r2SCAN run on Ag9In2Sn (P4/mmm) finished: average QTAIM atomic volume of Ag = 18.3 Å3, average QTAIM atomic volume of In = 18.5 Å3, average QTAIM atomic volume of Sn = 20.6 Å3
HSEsol run on tetragonal Ag₂HgSnTe₄ (No. 82) finished: net magnetization = 0.00 μB/atom
r2SCAN run on rhombohedral ZrTiN₂ (No. 166), (101̄1)-oriented surface, outermost layer Zr, subsurface N finished: work function φ = 3.45 eV
HSE06 + SOC run on cubic K₂Sn₂O₃, conduction-band electrons finished: largest ratio of power factor to scattering time at room temperature = 12 ×10¹⁰ W/(m K² s), largest ratio of power factor to scattering time at 600 K = 36 ×10¹⁰ W/(m K² s), largest ratio of power factor to scattering time at 900 K = 59 ×10¹⁰ W/(m K² s)
PBEsol+DMFT run on orthorhombic Hf₃NiO (No. 63) finished: maximum PM-phase persistent d-shell moment = 0.042 μ_B, highest instantaneous on-site magnetic moment of the d electrons = 1.064 μ_B, m*/m_band = 1.051
r2SCAN+rVV10 run on trigonal TaHSe (No. 164) finished: theoretical band gap in the presence of spin-orbit coupling = 0.00 eV
r2SCAN run on tetragonal Li₂PtH₄ (No. 139) finished: Pt 5d orbital occupancy per atom = 9.1, occupied Pt 5d band center relative to the valence band maximum = -1.68 eV, H 1s orbital occupancy per atom = 1.3, occupied H 1s band center relative to the valence band maximum = -2.93 eV
r2SCAN+rVV10 run on monoclinic Sr₂Pd₃Bi₂ (No. 12) finished: ε1 at 633 nm = -0.58, Im(ε) at 633 nm = 14